Ba2IrO4 [I4/mmm] by MS-B86bl => cell volume (Z = 2) 218.7 Å³, volume per atom 15.62 Å³
monoclinic Li3Er2YSe6 [C2/m] by r²SCAN => cell volume (Z = 2) 547.9 Å³, volume per atom 22.83 Å³
orthorhombic HfTaMo14 [Cmmm] by r²SCAN => cell volume 512.6 Å³, number of formula units Z 2
orthorhombic V5W3Sn [Imm2] by PET-OMAD-S (machine-learned potential) => cell volume (18 atoms) 265.1 Å³